NiLuSi in Pnma by r2SCAN → bulk modulus 131 GPa
Lu2Ca4O7 in Cmcm by r2SCAN → bulk modulus 126 GPa
Al2RuZr in P4/mmm by r2SCAN → bulk modulus 147 GPa
AlY2Se in Cmcm by r2SCAN → bulk modulus 74 GPa